formula & symmetry & case & theory & result \\
\hline
Cd$_{8}$SeS$_{3}$Te$_{4}$ & Pm & at 2 GPa & DFT-HSE06 & calculated min. direct gap 0.909 eV \\
Fe$_{2}$CoNi & P4/mmm & - & DFT-r2SCAN & volumetric mass density 8.31 g cm⁻³; formation energy ΔE$_{cp}$ relative to the most competing phases 75 meV per atom; E$_{coh}$ 4.77 eV per atom; N(E$_{F}$) 1.07 per eV per atom \\
film of defect chalcopyrite ZnIn$_{2}$Se$_{4}$ (100) on cubic KMnF$_{3}$ (100) & - & - & r²SCAN+rVV10 with HSE06 band edges & hole barrier from ZnIn$_{2}$Se$_{4}$ into KMnF$_{3}$ -0.792 eV; electron barrier from KMnF$_{3}$ into ZnIn$_{2}$Se$_{4}$ -4.05 eV \\
Mg$_{2}$Pd$_{2}$In & Fdd2 & - & DFT-r2SCAN & reflectivity for light of wavelength 450 nm 63 %; reflectivity for light of wavelength 550 nm 69 %; reflectivity for light of wavelength 633 nm 71 %; reflectivity for light of wavelength 650 nm 71 % \\